Computed values

| crystal | symmetry | method | reflectance at 450 nm [%] | reflectance at 550 nm [%] | reflectance at 633 nm [%] | reflectance at 650 nm [%] |
|---|---|---|---|---|---|---|
| Ni2CuGa | Fm-3m | r2SCAN | 46 | 53 | 57 | 57 |
| Y3Mg2RhIr2Sn | Amm2 | r2SCAN | 55 | 50 | 52 | 53 |